Simulation summary

According to SG4, ScAlGe (I4/mmm) has a mean density of states in a window of roughly ±0.2 eV centred on EF of 0.406 states/eV per atom.
According to DFT-LDA, TaAl (P213) (on the lattice of TaSn) has a mean density of states in a window of roughly ±0.2 eV centred on EF of 0.953 states/eV per atom.
According to DFT-LDA, PdCo2Pt5Ni2 (No. 10) has a mean density of states in a window of roughly ±0.2 eV centred on EF of 1.251 states/eV per atom, a spin polarisation of the electronic states near the Fermi level of -44.03 % and a maximum spin magnetic moment on a single atom of 1.808 μB.
At the r2SCAN meta-GGA level, ZrTiIr6 (Fm-3m) (-1.6% uniaxial strain along [001]) shows a mean density of states in a window of roughly ±0.2 eV centred on EF of 0.688 states/eV per atom, an energy difference ΔE with respect to the unstrained lattice of 3.672 meV per atom and a uniaxial tensile stress (negative in compression) of -4.882 GPa.
According to HISS+SOC, the (110) surface of Ta4NbW (P4/mmm) (4.6 Å film) (remark: doubtful) has a mean density of states in a window of roughly ±0.2 eV centred on EF of 0.970 states/eV per atom.
At the SOGGA11 level, YZrCu2Sn2 (No. 187) shows a mean density of states in a window of roughly ±0.2 eV centred on EF of 0.429 states/eV per atom.
According to r2SCAN meta-GGA, In3IrO (No. 167) has a mean density of states in a window of roughly ±0.2 eV centred on EF of 0.258 states/eV per atom.
According to r2SCAN meta-GGA, Eu2Co3RuSi4 (C222) (+1% uniaxial strain along [010]) has a mean density of states in a window of roughly ±0.2 eV centred on EF of 0.815 states/eV per atom, a spin polarisation of the electronic states near the Fermi level of 56.07 % and a maximum spin magnetic moment on a single atom of 6.715 μB.
At the BLYP level, ZrCo2As2 (No. 139) (in the unit cell of ZrCo2P2) shows a mean density of states in a window of roughly ±0.2 eV centred on EF of 0.471 states/eV per atom, a spin polarisation of the electronic states near the Fermi level of -14.94 % and a maximum spin magnetic moment on a single atom of 0.543 μB.
According to HISS, Nb4W2PtCu (R-3m) has a mean density of states in a window of roughly ±0.2 eV centred on EF of 0.701 states/eV per atom.
At the r2SCAN+SOC level, BaSrAuGe (R3m) (on the lattice of BaSrCuGe) shows a mean density of states in a window of roughly ±0.2 eV centred on EF of 0.640 states/eV per atom and a mean magnitude of the group velocity on the Fermi surface of 3.671 10⁵ m/s.
At the rMS-RPBEl level, TiRh2Al5 (No. 10) shows a mean density of states in a window of roughly ±0.2 eV centred on EF of 0.479 states/eV per atom.
At the r2SCAN meta-GGA level, Ti3GeO (No. 221) shows a mean density of states in a window of roughly ±0.2 eV centred on EF of 0.706 states/eV per atom, a spin polarisation of the electronic states near the Fermi level of -18.93 %, a G_Hill of 72.94 GPa, a Young's modulus (Voigt–Reuss–Hill average) of 189.3 GPa, a C11 of 286.6 GPa and a C12 of 90.26 GPa.
At the r2SCAN meta-GGA level, the (010) surface of Mg3In2Ga (Cmmm) (20.4 Å film) shows a mean density of states in a window of roughly ±0.2 eV centred on EF of 0.387 states/eV per atom.
According to DFT-LDA, YPdAl5 (No. 123) (-1% axial strain in the [100] direction) has a mean density of states in a window of roughly ±0.2 eV centred on EF of 0.322 states/eV per atom.
At the r2SCAN-L level, Cr4Mo3 (No. 12) shows a mean density of states in a window of roughly ±0.2 eV centred on EF of 0.755 states/eV per atom.
According to HSE06 hybrid DFT, Zr2MoPd (Fm-3m) has a mean density of states in a window of roughly ±0.2 eV centred on EF of 0.354 states/eV per atom.
According to HISS, C49 titanium disilicide (under biaxial strain of -2% in the (100) plane) has a mean density of states in a window of roughly ±0.2 eV centred on EF of 0.184 states/eV per atom, an energy difference ΔE with respect to the unstrained lattice of 11.25 meV per atom and a mean biaxial stress (tension positive) of -6.715 GPa.
According to DFT-LDA, Ag3Sn (No. 194) (under biaxial strain of +1.6% in the (10-10) plane) (remark: doubtful) has a mean density of states in a window of roughly ±0.2 eV centred on EF of 0.276 states/eV per atom.
At the r2SCAN meta-GGA level, a thin film exposing the (010) face of Ta3Al (roughly 10 angstroms thick, using the ordered phase's crystallographic axes) shows a mean density of states in a window of roughly ±0.2 eV centred on EF of 0.809 states/eV per atom.
At the WC level, Hf2Zr2N3 (No. 160) (+1.6% axial strain in the [0001] direction) shows a mean density of states in a window of roughly ±0.2 eV centred on EF of 0.628 states/eV per atom.
According to DFT (PBEsol), CaCoNiSi2 (No. 119) (in the unit cell of CaCoNiGe2) has a mean density of states in a window of roughly ±0.2 eV centred on EF of 0.692 states/eV per atom, a spin polarisation of the electronic states near the Fermi level of -2.35 %, a maximum spin magnetic moment on a single atom of 0.419 μB, an E_MAE (easy axis > 0) of -0.001 meV per atom, a K_MCA (> 0 for an easy axis) of -0.008 MJ/m³ and an element-resolved orbital moment for the most magnetic element of 0.029 μB.
According to HSE03+SOC, Nb3Rh (Pm-3n) has a mean density of states in a window of roughly ±0.2 eV centred on EF of 0.461 states/eV per atom.
At the r2SCAN meta-GGA level, a Fe2Zr2CSi2(1 0 0) slab (No. 12) (4.0 Å thick layer) shows a mean density of states in a window of roughly ±0.2 eV centred on EF of 0.770 states/eV per atom.
At the HSE06 hybrid DFT level, La6Tl3In (No. 25) (remark: doubtful) shows a mean density of states in a window of roughly ±0.2 eV centred on EF of 0.690 states/eV per atom.
At the PBEsol+SOC level, RuNi3 (Pm-3m) shows a mean density of states in a window of roughly ±0.2 eV centred on EF of 1.801 states/eV per atom.
According to r2SCAN meta-GGA, dititanium carbide (No. 164) has a mean density of states in a window of roughly ±0.2 eV centred on EF of 0.707 states/eV per atom and a mean magnitude of the group velocity on the Fermi surface of 2.711 10⁵ m/s.
At the DFT (PBEsol) level, a Zr3CAs(1 1 0) slab (No. 63) (13.3 Å thick layer) shows a mean density of states in a window of roughly ±0.2 eV centred on EF of 0.686 states/eV per atom.
At the HSE12s level, Sn2GeSi (No. 156) (+1.5% equibiaxial strain in (11-20), other strain components zero) shows a mean density of states in a window of roughly ±0.2 eV centred on EF of 0.148 states/eV per atom.
At the DFT-LDA level, GeSn8C (R3m) shows a mean density of states in a window of roughly ±0.2 eV centred on EF of 0.199 states/eV per atom.
At the HSE06 hybrid DFT level, a CuIn2Sn2(0 1 0) slab (No. 15) (11.5 Å thick layer) (remark: doubtful) shows a mean density of states in a window of roughly ±0.2 eV centred on EF of 0.281 states/eV per atom.
According to r2SCAN meta-GGA, TiNb3CN3 (No. 160) (under biaxial strain of -1.5% in the (10-10) plane) has a mean density of states in a window of roughly ±0.2 eV centred on EF of 0.335 states/eV per atom, an energy difference ΔE with respect to the unstrained lattice of 9.044 meV per atom and a mean biaxial stress (tension positive) of -8.899 GPa.